| Formula | Symmetry | Theory | ρλ along the worst axis [×10⁻¹⁶ Ω m²] |
|---|---|---|---|
| MgRhIn2 | Cmcm | r2SCAN | 28.0 |
| Nb2V3Mn | P63/mmc | r2SCAN | 21.5 |